Q: What does GGA-PBEsol give for the (221) surface of Sc5Hf3Ni8 (Pm-3m) (no spin)?
A: The surface energy is 1.77 J/m².

Q: What does r²SCAN give for an intermetallic Nb4W2Mo3(10-13) slab (P-3m1, no. 164)?
A: The surface energy is 3.29 J/m².

Task: estimate the r²SCAN result for a B2 SmRh(210) slab.
Answer: surface energy 1.33 J/m²

Task: estimate the r²SCAN result for an intermetallic TiNb7(114) slab (I4/mmm, no. 139).
Answer: surface energy 2.16 J/m²

Q: What does GGA-PBEsol give for a Ba2InO3Cl(100) slab (P4/nmm, no. 129) (8.4 Å film)?
A: The surface energy is 0.69 J/m².

Q: What does r2SCAN+rVV10 give for the (100) surface plane of indium tantalum nitride InTaN2 (I-42d, no. 122)?
A: The surface energy is 1.03 J/m².

Q: What does r2SCAN+rVV10 give for the (010) surface plane of cesium dysprosium cadmium telluride CsDyCdTe3 (Cmcm, no. 63) (a half layer of Cs termination above 2 Te)?
A: The surface energy is 0.29 J/m².

Q: What does r2SCAN+rVV10 give for a chalcopyrite AgInSe2(102) slab (I-42d, no. 122)?
A: The surface energy is 0.49 J/m².

Task: estimate the LDA result for the (11-20) surface plane of calcium silver sulfide CaAg2S2 (P-3m1, no. 164) (8.3 Å film) (remark: doubtful: it includes the strain energy of another functional's geometry).
Answer: surface energy 0.82 J/m²

Q: What does r²SCAN give for the (101) surface plane of bismuth cobalt iron oxide Bi2CoFeO6 (P4mm, no. 99)?
A: The surface energy is 0.88 J/m².

Q: What does r²SCAN give for the (310) surface plane of magnesium titanium nitride MgTi4N5 (I4/m, no. 87)?
A: The surface energy is 1.45 J/m².

Task: estimate the r2SCAN+SOC result for an intermetallic Mg3Pd2Ag3(10-10) slab (P-62m, no. 189) (18.8 Å film) (remark: doubtful: it includes the strain energy of another functional's geometry).
Answer: surface energy 1.27 J/m²

Task: estimate the r2SCAN+rVV10 result for an intermetallic SrCaSn(001) slab (Pnma, no. 62).
Answer: surface energy 0.77 J/m²

Task: estimate the r2SCAN+rVV10 result for a Sr3Ge2O7(100) slab (P21/c, no. 14) (remark: perhaps lowered by a distortion).
Answer: surface energy 0.87 J/m²

Task: estimate the r2SCAN+rVV10 result for the (10-1) surface of Sr3La(CN2)2F5 (P1).
Answer: surface energy 0.61 J/m²

Task: estimate the r2SCAN+rVV10 result for a chalcopyrite CdSnSb2(100) slab.
Answer: surface energy 0.57 J/m²

Q: What does r²SCAN give for the (110) surface of ReAl2 (I4/mmm)?
A: The surface energy is 1.41 J/m².

Task: estimate the GGA-PBEsol result for a HfPo(11-20) slab (P63/mmc, no. 194) (9.3 Å film).
Answer: surface energy 0.84 J/m²

Task: estimate the r2SCAN+rVV10 result for the (141) surface plane of sodium magnesium telluride Na2MgTe2 (Ibam, no. 72).
Answer: surface energy 0.38 J/m²

Q: What does r²SCAN give for the (010) surface of HfW7 (C2/m)?
A: The surface energy is 3.22 J/m².

Task: estimate the r²SCAN result for the (111) surface of Li5PS4Cl2 (Amm2).
Answer: surface energy 0.32 J/m²

Q: What does r2SCAN+rVV10 give for a chalcopyrite BeGeAs2(112) slab (remark: may be polar)?
A: The surface energy is 1.21 J/m².

Q: What does N12 give for an intermetallic CrIrCo2(001) slab (Cmcm, no. 63) (8.0 Å film) (remark: doubtful: it includes the strain energy of another functional's geometry)?
A: The surface energy is 2.81 J/m².

Task: estimate the r²SCAN result for the (210) surface of Heusler Cu2TiIn (Fm-3m).
Answer: surface energy 1.67 J/m²

Task: estimate the r²SCAN result for an ordered V3In0.5Ga0.5(201) slab (Pm-3, no. 200).
Answer: surface energy 2.10 J/m²

Task: estimate the AM05 result for an intermetallic Ba5Sr2Au2(11-20) slab (P-3m1, no. 164) (6.7 Å film) (remark: doubtful: it includes the strain energy of another functional's geometry).
Answer: surface energy 0.53 J/m²

Task: estimate the r2SCAN+rVV10 result for an intermetallic ZnGaAl2(001) slab (P4/mmm, no. 123).
Answer: surface energy 1.01 J/m²

Q: What does r²SCAN give for the (01-12) surface plane of magnesium molybdenum oxide Mg3MoO6 (R-3, no. 148)?
A: The surface energy is 1.10 J/m².

Q: What does r²SCAN give for a Ca4GeS5(100) slab (I4, no. 79) (13.3 Å film)?
A: The surface energy is 0.58 J/m².

Q: What does GGA-PBEsol give for a CuAl2-type Ta2Ni(100) slab (6.2 Å film)?
A: The surface energy is 3.10 J/m².

Q: What does r²SCAN give for the (101) surface plane of calcium scandium gallium oxide CaScGaO4 (Pnma, no. 62)?
A: The surface energy is 1.33 J/m².

Q: What does r²SCAN give for the (211) surface of MgNi (P4/mmm) (no spin)?
A: The surface energy is 1.53 J/m².